First-principles data

- C₆H₁₄AgClN₂O₄ in P2₁/m: r²SCAN+rVV10 E_hull 445 meV atom⁻¹, atomisation energy per atom 3.94 eV atom⁻¹, mass density 2.22 g/cm^3
- NaZnSbSe₃ in P2₁/m: r²SCAN+rVV10 E_hull 76 meV atom⁻¹, atomisation energy per atom 2.99 eV atom⁻¹, mass density 4.67 g/cm^3, formation enthalpy with spin-orbit coupling -0.696 eV atom⁻¹
- AlWO4 in C2/m: r²SCAN E_hull 0.0 meV atom⁻¹, atomisation energy per atom 6.53 eV atom⁻¹, mass density 7.69 g/cm^3, formation enthalpy with spin-orbit coupling -2.697 eV atom⁻¹; vs measured: density 7.69 g/cm³ (single crystal)
- K₂MnF₅ in C2/c: r²SCAN+U E_hull 0.0 meV atom⁻¹, mass density 2.92 g/cm^3; vs measured: K2MnF5 (phase not stated): density 2.985 g/cm³ (298 K)